First-principles data

CrTlS2 (R3m) | DFT (r2SCAN) (remark: the magnetic order is undecided) | magnetic moment per formula unit 3.0 μB
InSbO3 (P-43m) | r2SCAN+rVV10 | net moment per formula unit 0.00 μB
AlVNiO4 (Imma) | DFT (r2SCAN) | total magnetic moment 0.00 μB/formula unit
Mn2NCl (P3m1) | MS2 (remark: another spin order may be lower) | total spin moment per formula unit 3.94 μB
Hf3Co2PtPb3 (P-6) | DFT (PBE) | total spin moment 0.00 μB/formula unit
Fe3Mn (P6_3/mmc) | DFT (r2SCAN) | total magnetic moment 12.33 μB per formula unit
Mo3V4Ti (P4/mmm) | DFT (r2SCAN) | magnetic moment 2.17 μB/formula unit
CuPd2V (I4/mmm) | hybrid DFT (HSE06) | net moment 0.00 μB per formula unit
Pt2Ru (Cmcm) | DFT (r2SCAN) | total magnetic moment 0.00 μB per formula unit
InKTe2 (I4/mcm) | HSEsol | magnetic moment 0.00 μB per formula unit
Fe5CuSe8 (F-43m) | DFT (r2SCAN) (remark: doubtful: the cell isn't fully relaxed; another spin order may be lower) | total spin moment 15.81 μB/formula unit
AuLiCs2F6 (P4/mmm) | DFT (r2SCAN) | net moment per formula unit 0.00 μB
MoFeBaRaO6 (F-43m) | r2SCAN+U | total spin moment per formula unit 0.00 μB
WSnO3 (P-1) | r2SCAN+rVV10 | total spin moment 0.00 μB/formula unit
FeAs2 (Pnnm) | r2SCANh | net magnetic moment per formula unit 0.00 μB
CuCo5Pt2 (Cmmm) | hybrid DFT (HSE06) (remark: another spin order may be lower) | magnetic moment 11.23 μB per formula unit
Ni2Co4Rh (R3m) | DFT (PBE) (remark: another spin order may be lower) | magnetic moment 8.78 μB/formula unit
Zn2Pt6Ni (C2/m) | DFT (r2SCAN) | total spin moment per formula unit 0.00 μB
PtPd6Ta (I4/mmm) | DFT (r2SCAN) | total spin moment 0.00 μB/formula unit
PdSe2O5 (C2/c) | r2SCAN+rVV10 | total magnetic moment per formula unit 0.00 μB
Tl2Mg12Zn12Te13Se13 (R3) | HSEsol | magnetic moment 0.00 μB/formula unit
Ni6Sc12Si (Im-3) | DFT (r2SCAN) | total magnetic moment 0.69 μB per formula unit
CoHo2Ge6 (Cmce) | DFT (r2SCAN) (remark: 4f moments left out) | total spin moment 0.00 μB per formula unit
ReGa20Sc11O48 (F222) | DFT (r2SCAN) | net moment per formula unit 0.00 μB